{"compound": "AgAlSiTe4", "space_group": "I-4", "system": "electrons", "method": "HSE06 with spin–orbit coupling", "maximum S²σ/τ at room temperature [×10¹⁰ W/(m K² s)]": 2.8, "maximum S²σ/τ at 600 K [×10¹⁰ W/(m K² s)]": 10, "maximum S²σ/τ at 900 K [×10¹⁰ W/(m K² s)]": 18}
{"compound": "C₄H₆FKN₂O₆S", "space_group": "P1̄", "system": "mobile holes (h⁺)", "method": "HSE06 with spin–orbit coupling", "remark": "The holes are so heavy that they may hop rather than move in bands, which the calculation assumes", "maximum S²σ/τ at room temperature [×10¹⁰ W/(m K² s)]": 3.2, "maximum S²σ/τ at 900 K [×10¹⁰ W/(m K² s)]": 1.8}
{"compound": "MgZnSi2As4", "space_group": "I-4", "system": "holes", "method": "HSE06 with spin–orbit coupling", "largest ratio of power factor to scattering time at room temperature with a thermopower of at least 100 μV/K in magnitude [×10¹⁰ W/(m K² s)]": 8.1, "largest ratio of power factor to scattering time at 600 K with a thermopower of at least 100 μV/K in magnitude [×10¹⁰ W/(m K² s)]": 33}
{"compound": "Mg₂PdO₄", "space_group": "Imma", "system": "electrons in the conduction band", "method": "HSE06 with spin–orbit coupling", "maximum S²σ/τ at room temperature [×10¹⁰ W/(m K² s)]": 16, "maximum S²σ/τ at 600 K [×10¹⁰ W/(m K² s)]": 42, "maximum S²σ/τ at 900 K [×10¹⁰ W/(m K² s)]": 67}
{"compound": "Ge3Te2Se", "space_group": "P-3m1", "system": "electrons", "method": "r²SCAN with spin–orbit coupling", "remark": "The undoped crystal's own electrons and holes change the coefficient by 10 μV/K or more up to 10¹⁸ per cm³ at 300 K, up to 10¹⁹ at 600 K and up to 10²⁰ at 900 K, and the second set's often at heavier doping and lower temperature too. Those values, of which some even have their sign reversed, hang on the gap, and on giving electrons and holes the same relaxation time. r2SCAN usually makes a gap too narrow. HSE06 gives these bands a gap of 0.29 eV", "maximum S²σ/τ at room temperature [×10¹⁰ W/(m K² s)]": 83, "maximum S²σ/τ at 600 K [×10¹⁰ W/(m K² s)]": 260, "maximum S²σ/τ at 900 K [×10¹⁰ W/(m K² s)]": 420}
{"compound": "ZnIn₂SnSb₄", "space_group": "I4̄2m", "system": "electrons in the conduction band", "method": "HSE06 with spin–orbit coupling", "maximum S²σ/τ at room temperature [×10¹⁰ W/(m K² s)]": 4.2, "maximum S²σ/τ at 600 K [×10¹⁰ W/(m K² s)]": 17, "maximum S²σ/τ at 900 K [×10¹⁰ W/(m K² s)]": 35}
{"compound": "LaV₃O₉", "space_group": "P2₁/m", "system": "mobile holes (h⁺)", "method": "r²SCAN with spin–orbit coupling", "remark": "The holes are so heavy that they may hop rather than move in bands, which the calculation assumes", "maximum S²σ/τ at room temperature [×10¹⁰ W/(m K² s)]": 10, "maximum S²σ/τ at 600 K [×10¹⁰ W/(m K² s)]": 11, "maximum S²σ/τ at 900 K [×10¹⁰ W/(m K² s)]": 11}
{"compound": "Na2SnO3", "space_group": "C2/c", "system": "holes", "method": "r²SCAN with spin–orbit coupling", "remark": "The holes are so heavy that they may hop rather than move in bands, which the calculation assumes", "maximum S²σ/τ at 600 K [×10¹⁰ W/(m K² s)]": 13}
{"compound": "Pd₂Si", "space_group": "P6̄2m", "system": "mobile holes (h⁺)", "method": "HSE06 with spin–orbit coupling", "maximum S²σ/τ at room temperature [×10¹⁰ W/(m K² s)]": 1.4, "maximum S²σ/τ at 600 K [×10¹⁰ W/(m K² s)]": 5.3, "maximum S²σ/τ at 900 K [×10¹⁰ W/(m K² s)]": 11}
{"compound": "IrSbSe₄", "space_group": "C2/m", "system": "electrons in the conduction band", "method": "r²SCAN with spin–orbit coupling", "remark": "The undoped crystal's own electrons and holes change the coefficient by 10 μV/K or more up to 10¹⁸ per cm³ at 600 K and up to 10¹⁹ at 900 K, and the second set's often at heavier doping and lower temperature too. Those values, of which some even have their sign reversed, hang on the gap, and on giving electrons and holes the same relaxation time. r2SCAN usually makes a gap too narrow. HSE06 gives these bands a gap of 0.95 eV", "maximum S²σ/τ at room temperature [×10¹⁰ W/(m K² s)]": 21, "maximum S²σ/τ at 600 K [×10¹⁰ W/(m K² s)]": 44, "maximum S²σ/τ at 900 K [×10¹⁰ W/(m K² s)]": 58}
{"compound": "CaSn(PO4)2", "space_group": "C2/m", "system": "electrons", "method": "HSE06 with spin–orbit coupling", "maximum S²σ/τ at room temperature [×10¹⁰ W/(m K² s)]": 3.4, "maximum S²σ/τ at 600 K [×10¹⁰ W/(m K² s)]": 9.1, "maximum S²σ/τ at 900 K [×10¹⁰ W/(m K² s)]": 17}
{"compound": "Be2(BO3)(OH)", "space_group": "Pbca", "system": "electrons", "method": "r²SCAN with spin–orbit coupling", "maximum S²σ/τ at room temperature [×10¹⁰ W/(m K² s)]": 3.2, "maximum S²σ/τ at 900 K [×10¹⁰ W/(m K² s)]": 18}
{"compound": "Sc₃O₃(PO₄)", "space_group": "R3m", "system": "mobile holes (h⁺)", "method": "HSE06 with spin–orbit coupling", "maximum S²σ/τ at room temperature [×10¹⁰ W/(m K² s)]": 20, "maximum S²σ/τ at 600 K [×10¹⁰ W/(m K² s)]": 32, "maximum S²σ/τ at 900 K [×10¹⁰ W/(m K² s)]": 31}
{"compound": "Cs₂LiVS₄", "space_group": "Fddd", "system": "mobile holes (h⁺)", "method": "HSE06 with spin–orbit coupling", "maximum S²σ/τ at room temperature [×10¹⁰ W/(m K² s)]": 8.6, "maximum S²σ/τ at 600 K [×10¹⁰ W/(m K² s)]": 15, "maximum S²σ/τ at 900 K [×10¹⁰ W/(m K² s)]": 19}
{"compound": "BaSr₂AsN", "space_group": "P4/mmm", "system": "mobile holes (h⁺)", "method": "r²SCAN with spin–orbit coupling", "remark": "The undoped crystal's own electrons and holes change the coefficient by 10 μV/K or more up to 10¹⁹ per cm³ at 300 K, up to 10²⁰ at 600 K and up to 10²⁰ at 900 K, and the second set's often at heavier doping and lower temperature too. Those values, of which some even have their sign reversed, hang on the gap, and on giving electrons and holes the same relaxation time. r2SCAN usually makes a gap too narrow. HSE06 gives these bands a gap of 0.50 eV", "largest ratio of power factor to scattering time at room temperature with a thermopower of at least 100 μV/K in magnitude [×10¹⁰ W/(m K² s)]": 5.4, "largest ratio of power factor to scattering time at 600 K with a thermopower of at least 100 μV/K in magnitude [×10¹⁰ W/(m K² s)]": 31}
{"compound": "YPSe₂S₂", "space_group": "P1̄", "system": "mobile holes (h⁺)", "method": "r²SCAN with spin–orbit coupling", "maximum S²σ/τ at room temperature [×10¹⁰ W/(m K² s)]": 9.6, "maximum S²σ/τ at 600 K [×10¹⁰ W/(m K² s)]": 19, "maximum S²σ/τ at 900 K [×10¹⁰ W/(m K² s)]": 24}
{"compound": "LuRh₃C", "space_group": "Pm3̄m", "system": "mobile holes (h⁺)", "method": "r²SCAN with spin–orbit coupling", "remark": "The undoped crystal's own electrons and holes change the coefficient by 10 μV/K or more up to 10²⁰ per cm³ at 300 K, up to 10²¹ at 600 K and up to 10²¹ at 900 K, and the second set's often at heavier doping and lower temperature too. Those values, of which some even have their sign reversed, hang on the overlap, and on giving electrons and holes the same relaxation time. r2SCAN can close a real gap. HSE06 gives these bands no gap", "maximum S²σ/τ at room temperature [×10¹⁰ W/(m K² s)]": 17, "maximum S²σ/τ at 600 K [×10¹⁰ W/(m K² s)]": 29, "maximum S²σ/τ at 900 K [×10¹⁰ W/(m K² s)]": 32}
{"compound": "La₂AgCuO₂S₂", "space_group": "P4̄m2", "system": "electrons in the conduction band", "method": "HSE06 with spin–orbit coupling", "maximum S²σ/τ at room temperature [×10¹⁰ W/(m K² s)]": 2.4, "maximum S²σ/τ at 600 K [×10¹⁰ W/(m K² s)]": 6.3, "maximum S²σ/τ at 900 K [×10¹⁰ W/(m K² s)]": 10}
{"compound": "KYTe₂", "space_group": "R3̄m", "system": "electrons in the conduction band", "method": "HSE06 with spin–orbit coupling", "maximum S²σ/τ at room temperature [×10¹⁰ W/(m K² s)]": 13, "maximum S²σ/τ at 600 K [×10¹⁰ W/(m K² s)]": 36, "maximum S²σ/τ at 900 K [×10¹⁰ W/(m K² s)]": 64}
{"compound": "CaBi₂Se₄", "space_group": "R3̄m", "system": "mobile holes (h⁺)", "method": "r²SCAN with spin–orbit coupling", "remark": "The undoped crystal's own electrons and holes change the coefficient by 10 μV/K or more up to 10¹⁸ per cm³ at 600 K and up to 10¹⁹ at 900 K, and the second set's often at heavier doping and lower temperature too. Those values, of which some even have their sign reversed, hang on the gap, and on giving electrons and holes the same relaxation time. r2SCAN usually makes a gap too narrow. HSE06 gives these bands a gap of 0.58 eV", "maximum S²σ/τ at room temperature [×10¹⁰ W/(m K² s)]": 2.7}
{"compound": "Ga₄SnO₈", "space_group": "C2/m", "system": "mobile holes (h⁺)", "method": "HSE06 with spin–orbit coupling", "maximum S²σ/τ at room temperature [×10¹⁰ W/(m K² s)]": 11, "maximum S²σ/τ at 600 K [×10¹⁰ W/(m K² s)]": 16, "maximum S²σ/τ at 900 K [×10¹⁰ W/(m K² s)]": 19}
{"compound": "half-Heusler VRuSb", "space_group": "F4̄3m", "system": "electrons in the conduction band", "method": "r²SCAN with spin–orbit coupling", "remark": "The undoped crystal's own electrons and holes change the coefficient by 10 μV/K or more up to 10¹⁹ per cm³ at 600 K and up to 10²⁰ at 900 K, and the second set's often at heavier doping and lower temperature too. Those values hang on the gap, and on giving electrons and holes the same relaxation time. HSE06 gives these bands a gap of 1.05 eV", "maximum S²σ/τ at room temperature [×10¹⁰ W/(m K² s)]": 17, "maximum S²σ/τ at 600 K [×10¹⁰ W/(m K² s)]": 63, "maximum S²σ/τ at 900 K [×10¹⁰ W/(m K² s)]": 100}
{"compound": "CaP2", "space_group": "P21/c", "system": "electrons", "method": "HSE06 with spin–orbit coupling", "maximum S²σ/τ at room temperature [×10¹⁰ W/(m K² s)]": 10, "maximum S²σ/τ at 600 K [×10¹⁰ W/(m K² s)]": 28, "maximum S²σ/τ at 900 K [×10¹⁰ W/(m K² s)]": 44}
{"compound": "stannite-type Cu₂ZnGeS₄", "system": "mobile holes (h⁺)", "method": "HSE06 with spin–orbit coupling", "maximum S²σ/τ at room temperature [×10¹⁰ W/(m K² s)]": 12, "maximum S²σ/τ at 600 K [×10¹⁰ W/(m K² s)]": 41, "maximum S²σ/τ at 900 K [×10¹⁰ W/(m K² s)]": 74}
{"compound": "Li₃VO₄·6H₂O", "space_group": "R3", "system": "electrons in the conduction band", "method": "HSE06 with spin–orbit coupling", "remark": "The electrons are so heavy that they may hop rather than move in bands, which the calculation assumes", "maximum S²σ/τ at room temperature [×10¹⁰ W/(m K² s)]": 6.4, "maximum S²σ/τ at 600 K [×10¹⁰ W/(m K² s)]": 4.2, "maximum S²σ/τ at 900 K [×10¹⁰ W/(m K² s)]": 3.0}
{"compound": "AlGeSe", "space_group": "R-3m", "system": "electrons", "method": "r²SCAN with spin–orbit coupling", "remark": "The undoped crystal's own electrons and holes change the coefficient by 10 μV/K or more up to 10¹⁸ per cm³ at 900 K, and the second set's often at heavier doping and lower temperature too. Those values hang on the gap, and on giving electrons and holes the same relaxation time. r2SCAN usually makes a gap too narrow. HSE06 gives these bands a gap of 1.27 eV", "maximum S²σ/τ at room temperature [×10¹⁰ W/(m K² s)]": 14, "maximum S²σ/τ at 600 K [×10¹⁰ W/(m K² s)]": 39, "maximum S²σ/τ at 900 K [×10¹⁰ W/(m K² s)]": 72}
{"compound": "Ag₂ZnIn₂S₅", "space_group": "Cm", "system": "electrons in the conduction band", "method": "r²SCAN with spin–orbit coupling", "remark": "The undoped crystal's own electrons and holes change the coefficient by 10 μV/K or more up to 10¹⁸ per cm³ at 900 K, and the second set's often at heavier doping and lower temperature too. Those values hang on the gap, and on giving electrons and holes the same relaxation time. r2SCAN usually makes a gap too narrow. HSE06 gives these bands a gap of 1.25 eV", "maximum S²σ/τ at room temperature [×10¹⁰ W/(m K² s)]": 1.5, "maximum S²σ/τ at 600 K [×10¹⁰ W/(m K² s)]": 4.1, "maximum S²σ/τ at 900 K [×10¹⁰ W/(m K² s)]": 7.3}
{"compound": "Ca4BiNTe", "space_group": "Cmcm", "system": "electrons", "method": "r²SCAN with spin–orbit coupling", "remark": "The undoped crystal's own electrons and holes change the coefficient by 10 μV/K or more up to 10¹⁸ per cm³ at 900 K, and the second set's often at heavier doping and lower temperature too. Those values hang on the gap, and on giving electrons and holes the same relaxation time. r2SCAN usually makes a gap too narrow. HSE06 gives these bands a gap of 0.87 eV", "maximum S²σ/τ at room temperature [×10¹⁰ W/(m K² s)]": 2.9, "maximum S²σ/τ at 600 K [×10¹⁰ W/(m K² s)]": 8.0, "maximum S²σ/τ at 900 K [×10¹⁰ W/(m K² s)]": 15}
{"compound": "SrSiP2", "space_group": "I-42d", "system": "holes", "method": "r²SCAN with spin–orbit coupling", "largest ratio of power factor to scattering time at 900 K with a thermopower of at least 100 μV/K in magnitude [×10¹⁰ W/(m K² s)]": 14}
{"compound": "C15 Laves phase BaPd2", "space_group": "Fd-3m", "system": "holes", "method": "r²SCAN with spin–orbit coupling", "remark": "The undoped crystal's own electrons and holes change the coefficient by 10 μV/K or more up to 10²⁰ per cm³ at 300 K, up to 10²⁰ at 600 K and up to 10²¹ at 900 K, and the second set's often at heavier doping and lower temperature too. Those values, of which some even have their sign reversed, hang on the overlap, and on giving electrons and holes the same relaxation time. HSE06 gives these bands no gap", "maximum S²σ/τ at room temperature [×10¹⁰ W/(m K² s)]": 0.34, "maximum S²σ/τ at 600 K [×10¹⁰ W/(m K² s)]": 1.2, "maximum S²σ/τ at 900 K [×10¹⁰ W/(m K² s)]": 1.6}
{"compound": "ZnZrNb₂O₈", "space_group": "P2", "system": "electrons in the conduction band", "method": "r²SCAN with spin–orbit coupling", "maximum S²σ/τ at room temperature [×10¹⁰ W/(m K² s)]": 15, "maximum S²σ/τ at 600 K [×10¹⁰ W/(m K² s)]": 24, "maximum S²σ/τ at 900 K [×10¹⁰ W/(m K² s)]": 27}
{"compound": "Ca₄Sb₂Te", "space_group": "I4̄2d", "system": "electrons in the conduction band", "method": "r²SCAN with spin–orbit coupling", "remark": "The undoped crystal's own electrons and holes change the coefficient by 10 μV/K or more up to 10¹⁸ per cm³ at 900 K, and the second set's often at heavier doping and lower temperature too. Those values hang on the gap, and on giving electrons and holes the same relaxation time. r2SCAN usually makes a gap too narrow. HSE06 gives these bands a gap of 1.66 eV", "maximum S²σ/τ at room temperature [×10¹⁰ W/(m K² s)]": 23, "maximum S²σ/τ at 600 K [×10¹⁰ W/(m K² s)]": 44, "maximum S²σ/τ at 900 K [×10¹⁰ W/(m K² s)]": 53}